1. Cu1 K2 Nb1 Se4 (#70): hybrid DFT (HSE06) theoretical bandgap energy 2.53 eV
2. film of Co(0001) on YVO4(110): r²SCAN+rVV10 (remark: this method failed a lab check: a work of adhesion's change between two substrates) separation work 1.11 J/m^2, work of adhesion (capped at twice the metal surface energy) 1.11 J/m^2, contact angle 124 °
3. (110) Al1 Cs3 O3 surface (#14), Cs (out of CsO) termination above O, Cs (out of CsO), O, Cs, Al and 2 O and, on the other side, Cs termination above Cs, O (out of CsO), CsO, Cs, AlO, O, AlO, Cs, O (out of CsO) and CsO: DFT (r2SCAN) average surface formation energy 0.25 J/m^2, average isotropic surface stress (positive = tensile) 0.2 N/m
4. Al3 Au2 Ba1 (#63): DFT (r2SCAN) interband imaginary permittivity ε″ at 3 eV 14, interband imaginary permittivity ε″ at 5 eV 4.8